DFT results

- monoclinic rubidium tetraiodozincate (#11), holes in the valence band: HSE06 + SOC maximum power factor per unit relaxation time (PF/τ) at 300 K 6.3 ×10¹⁰ W/(m K² s), maximum power factor per unit relaxation time (PF/τ) at 600 K 16 ×10¹⁰ W/(m K² s), maximum power factor per unit relaxation time (PF/τ) at 900 K 20 ×10¹⁰ W/(m K² s)
- orthorhombic Mg$_3$TiO$_8$B$_2$ (#26): r2SCAN number of electrons in occupied 3d states per Ti atom 1.9, titanium 3d band centre (filled states only, valence band top at zero) -3.74 eV, number of electrons in occupied 2p states per B atom 1.0, boron 2p band centre (filled states only, valence band top at zero) -4.60 eV, number of electrons in occupied 2p states per O atom 5.1, oxygen 2p band centre (filled states only, valence band top at zero) -2.95 eV
- monoclinic Hg$_2$PbMgS$_4$ (#8): PBEsol E$_{form}$ -0.51 eV per atom
- triclinic Ba$_3$Sb$_2$O$_6$ (#2): r2SCAN hull distance 0.0 meV atom⁻¹, cohesive energy 4.97 eV per atom, density 5.57 g/cm^3, energy of formation including the spin-orbit interaction -2.394 eV per atom
- tetragonal Zn$_3$PtMg$_4$ (#123): r2SCAN number of electrons in occupied 5d states per Pt atom 9.5, DOS-weighted average of E − E$_F$ over occupied Pt 5d states -3.46 eV, number of electrons in occupied 3d states per Zn atom 10, DOS-weighted average of E − E$_F$ over occupied Zn 3d states -7.68 eV
- rhombohedral HgMg$_4$S$_5$ (#160): r2SCAN max. phonon frequency 422 cm⁻¹, highest zone-center longitudinal optical phonon frequency 422 cm⁻¹, first moment of the normalized phonon density of states 227 cm⁻¹, Debye characteristic temperature from the first moment of the phonon spectrum 435 K, widest phononic band gap 11 cm⁻¹, zero-point energy 42.2 meV atom⁻¹
- rhombohedral Mo$_2$BaK$_2$O$_8$ (#166): r2SCAN+rVV10 net magnetic moment μ 0.00 Bohr magnetons per atom
- I$\bar{4}$2d copper indium telluride (110)/C2/c strontium dialuminate (001) interface: r2SCAN+rVV10 ideal work of separation 0.86 J/m2, d$_{min}$ (film–substrate) 2.09 Å, interface dipole potential step ΔV 0.70 eV
- monoclinic vanadium antimonate (#14), at 600 kelvin: r2SCAN ω at 50% κ$_{ph}$ accumulation (100 nm grains) 120 cm⁻¹, ω at 90% κ$_{ph}$ accumulation (100 nm grains) 321 cm⁻¹
- rhombohedral K$_8$I$_3$Br$_4$Cl (#166): r2SCAN+rVV10 size of the Cl NMR quadrupolar coupling C$_Q$ 1.71 MHz, maximum chlorine nuclear quadrupole resonance (NQR) frequency 0.853 MHz
- orthorhombic dysprosium orthoaluminate (#62): r2SCAN (remark: 4f moments left out) net magnetic moment μ 0.00 Bohr magnetons per atom
- Pm3Er (P63/mmc): r2SCAN density 7.46 g/cm^3